Calculated properties

1. Zn5NiV4O16 [C2/m]: DFT-PBEsol Poisson's ratio (Hill average) 0.323, longitudinal speed of sound in a polycrystal 6.381 km/s, transverse speed of sound in a polycrystal 3.266 km/s, elastic Debye temperature 491.4 K